Calculated properties

1. CsLiCeBr6 (space group #163): r2SCAN+rVV10 shifted to the HSE06 gap computed absorption edge offset above Eg 0.16 eV, photon energy hν at the 10 per micron onset of direct absorption 2.88 eV, coefficient of direct absorption for 589 nm light 0.00 per μm, ideal PCE at 0.5 μm absorber thickness (direct transitions only) 6.7 %
2. SrCa2F7 (space group C2/m): r2SCAN shifted to the HSE06 gap computed absorption edge offset above Eg 0.00 eV, photon energy hν at the 10 per micron onset of direct absorption 2.85 eV, coefficient of direct absorption for 589 nm light 0.00 per μm, ideal PCE at 0.5 μm absorber thickness (direct transitions only) 6.3 %
3. Ba3ZnSb2O9 (space group #164): r2SCAN shifted to the HSE06 gap computed absorption edge offset above Eg 0.34 eV, photon energy hν at the 10 per micron onset of direct absorption 4.96 eV, coefficient of direct absorption for 589 nm light 0.66 per μm, ideal PCE at 0.5 μm absorber thickness (direct transitions only) 15.5 %
4. ZnMnSn2O6 (space group R3): r2SCAN+U shifted to the HSE06 gap computed absorption edge offset above Eg 1.19 eV, photon energy hν at the 10 per micron onset of direct absorption 4.46 eV, coefficient of direct absorption for 589 nm light 0.00 per μm, ideal PCE at 0.5 μm absorber thickness (direct transitions only) 6.2 %